Calculated properties

crystal	space group	method	colour parameter L*	CIELAB red-green coordinate a*	CIELAB b*	C* value in CIELAB color space
AlIn2Ag	R3m	DFT-r2SCAN	93	-1	-1	1